half-Heusler LiMgBi
functional: r2SCAN + spin-orbit coupling
valence-band Δ_SO: 2.07 eV
valence-band spin splitting Δ_v: 0.00 meV
magnitude of the conduction-band spin splitting: 0.00 meV

HgCd3Te4 in I-42m
functional: r2SCAN + spin-orbit coupling
valence-band Δ_SO: 0.81 eV
valence-band spin splitting Δ_v: 0.00 meV
magnitude of the conduction-band spin splitting: 0.00 meV